{"formula": "Li2CdSiSe4", "sg": "I-42m", "xc": "PET-OMAD-S (machine-learned potential)", "cell volume [Å³]": 374.6, "number of formula units Z": 2}
{"formula": "RbKIn2Sb2H2", "sg": "Pm", "xc": "r2SCAN", "cell volume [Å³]": 240.5, "number of atoms in the cell": 8}
{"formula": "RuIrGe2", "sg": "Pmn21", "xc": "PET-MAD-S 1.6 (machine-learned potential)", "cell volume (Z = 2) [Å³]": 119.3, "volume per atom [Å³]": 14.91}
{"formula": "CaTi2O4", "sg": "Cmcm", "xc": "PET-MAD-S 1.6 (machine-learned potential)", "cell volume [Å³]": 299.7, "number of atoms in the cell": 28, "volume per atom [Å³]": 10.71}
{"formula": "ordered Mg0.2Cd0.8Te", "sg": "R3m", "xc": "PBEsol", "cell volume (hexagonal axes, 30 atoms) [Å³]": 1020}
{"formula": "Bi6Po2Te4Se3", "sg": "C2/m", "xc": "r²SCAN+D4", "cell volume (Z = 2) [Å³]": 1010}
{"formula": "Hf2Fe3Ge", "sg": "P63/mmc", "xc": "PBE", "cell volume [Å³]": 174.1, "number of formula units Z": 2}
{"formula": "HfZr2N2", "sg": "P2/m", "xc": "r2SCAN", "cell volume [Å³]": 142.9, "number of atoms in the cell": 10, "volume per atom [Å³]": 14.29}